DFT results

Within PBEsol+DMFT, orthorhombic RhPt5 (Cmmm) is found to have a long-time d-shell moment in the paramagnet (maximum over sites) of 0.295 μB, a max. instantaneous d moment of 1.306 μB and a ratio of the quasiparticle effective mass to the band mass of 1.084. Mn substituting for Ni (site 1 of 4) in Fe4Pt3Ni7 (P4/mmm) (14.3% Mn) was studied in PBEsol+DMFT, where its long-time d-shell moment in the paramagnet (maximum over sites) equals 3.245 μB and its max. instantaneous d moment equals 3.488 μB. tetragonal FeTaO4 (iron orthotantalate) (I-4m2) was studied in PBEsol+DMFT, where its long-time d-shell moment in the paramagnet (maximum over sites) equals 4.707 μB and its max. instantaneous d moment equals 4.735 μB. The point defect Ca_Pt⁰ in rhombohedral CaNiPt3O8 (R-3m) (26-atom supercell) was studied in PBEsol+DMFT, where its long-time d-shell moment in the paramagnet (maximum over sites) equals 1.891 μB and its max. instantaneous d moment equals 1.920 μB. cubic Ti3W (Pm-3n) was studied in PBEsol+DMFT, where its long-time d-shell moment in the paramagnet (maximum over sites) equals 0.258 μB, its max. instantaneous d moment equals 1.645 μB and its ratio of the quasiparticle effective mass to the band mass equals 1.191. Within PBEsol+DMFT, the point defect V_F⁰ (site 3 of 3) in monoclinic AgRhF5 (C2/c) (28-atom supercell) is found to have a long-time d-shell moment in the paramagnet (maximum over sites) of 0.040 μB and a max. instantaneous d moment of 0.888 μB. Ti2VSSe5 (P3m1) (on the lattice of Hf2VSSe5) was studied in PBEsol+DMFT, where its long-time d-shell moment in the paramagnet (maximum over sites) equals 1.269 μB, its max. instantaneous d moment equals 2.066 μB and its ratio of the quasiparticle effective mass to the band mass equals 2.214. Within PBEsol+DMFT, tetragonal TiPtGe (P4/nmm) is found to have a long-time d-shell moment in the paramagnet (maximum over sites) of 0.041 μB, a max. instantaneous d moment of 1.563 μB and a ratio of the quasiparticle effective mass to the band mass of 1.081. Within PBEsol+DMFT, SrLa2Pd9 (R-3m) is found to have a long-time d-shell moment in the paramagnet (maximum over sites) of 0.017 μB, a max. instantaneous d moment of 0.695 μB and a ratio of the quasiparticle effective mass to the band mass of 1.018. tetragonal HgVC4N4S4 (I-4) was studied in PBEsol+DMFT, where its long-time d-shell moment in the paramagnet (maximum over sites) equals 1.584 μB and its max. instantaneous d moment equals 2.050 μB. Within PBEsol+DMFT, the (001) surface of Ti4MnSe8 (F-43m) (5.2 Å film) is found to have a long-time d-shell moment in the paramagnet (maximum over sites) of 4.377 μB and a max. instantaneous d moment of 4.434 μB. Within PBEsol+DMFT, tetragonal ScTi4In5 (P4/mmm) is found to have a long-time d-shell moment in the paramagnet (maximum over sites) of 0.448 μB, a max. instantaneous d moment of 1.695 μB and a ratio of the quasiparticle effective mass to the band mass of 1.336. Within PBEsol+DMFT, tetragonal Fe2IrCo2NiGa2 (P-4m2) is found to have a long-time d-shell moment in the paramagnet (maximum over sites) of 2.487 μB and a max. instantaneous d moment of 2.719 μB. Within PBEsol+DMFT, tetragonal Ti4FeAu (P4/mmm) is found to have a long-time d-shell moment in the paramagnet (maximum over sites) of 0.163 μB, a max. instantaneous d moment of 1.674 μB and a ratio of the quasiparticle effective mass to the band mass of 1.208. trigonal BaFePtO6 (P-31c) (in the BaRuPtO6 lattice) was studied in PBEsol+DMFT, where its long-time d-shell moment in the paramagnet (maximum over sites) equals 2.674 μB and its max. instantaneous d moment equals 3.004 μB. Cl substituting for N (site 2 of 2) in Nb8CN3 (P-3m1) (1 in 12) was studied in PBEsol+DMFT, where its long-time d-shell moment in the paramagnet (maximum over sites) equals 0.097 μB and its max. instantaneous d moment equals 1.697 μB.